DFT results

KNaSO4 (P3m1); r2SCAN meta-GGA; theoretical direct band gap 6.07 eV
BaMgSbF (P4/nmm, No. 129); GW (G0W0 from r²SCAN); theoretical direct band gap 2.24 eV; VBM quasiparticle weight Z 0.78; Z(CBM) 0.80; theoretical band gap including spin-orbit coupling 2.04 eV; theoretical direct gap E_g,dir with spin-orbit coupling included 2.04 eV
ZnIn2Te2Se2 (P1, No. 1); r²SCAN+rVV10; theoretical direct band gap 1.24 eV; theoretical band gap including spin-orbit coupling 1.10 eV
Pm2GaSbO7 (Imma); HSE06 hybrid DFT (remark: 4f levels left out); theoretical direct band gap 4.11 eV; theoretical band gap including spin-orbit coupling 4.11 eV; theoretical direct gap E_g,dir with spin-orbit coupling included 4.11 eV
Cs2Cd3Te4 (P2/c, No. 13); HSE06 hybrid DFT; theoretical direct band gap 2.48 eV [observed: Cs2Cd3Te4 (Ibam): band gap 2.45 eV (direct)]
WSCl2 (Cmcm, No. 63); r²SCAN+U+rVV10; theoretical direct band gap 1.01 eV
Ba6ZrS8 (Fm-3m, No. 225); HSE06 hybrid DFT; theoretical direct band gap 3.16 eV; theoretical band gap including spin-orbit coupling 3.12 eV
K2MgH2F2 (I4/mmm, No. 139); HSE06 hybrid DFT; theoretical direct band gap 4.65 eV; theoretical band gap including spin-orbit coupling 4.64 eV
Cs2ZnTeS (P2_1/m, No. 11); HSE06 hybrid DFT; theoretical direct band gap 2.60 eV; theoretical band gap including spin-orbit coupling 2.56 eV; theoretical direct gap E_g,dir with spin-orbit coupling included 2.56 eV
Ca3Cu2Br8 (C2/m, No. 12); HSE06 hybrid DFT; theoretical direct band gap 4.11 eV; theoretical band gap including spin-orbit coupling 4.06 eV
gamma-CsPbI3; HSE06 hybrid DFT; theoretical direct band gap 2.31 eV; theoretical band gap including spin-orbit coupling 1.18 eV; theoretical direct gap E_g,dir with spin-orbit coupling included 1.18 eV
TlSr2Al2F11 (I4/mmm, No. 139); HSE06 hybrid DFT; theoretical direct band gap 7.22 eV; theoretical band gap including spin-orbit coupling 6.84 eV; theoretical direct gap E_g,dir with spin-orbit coupling included 6.90 eV